Calculated properties

Ga2Cu2ZrHf (space group P-6m2, no. 187) was studied in r2SCAN meta-GGA, where its main component Vzz of the EFG tensor at Ga equals 9.22 ×10²¹ V/m², its gallium electric field gradient (EFG) asymmetry parameter equals 0.00, its Ga quadrupolar coupling constant CQ (absolute value) equals 38.1 MHz and its highest-frequency Ga NQR line equals 19.1 MHz.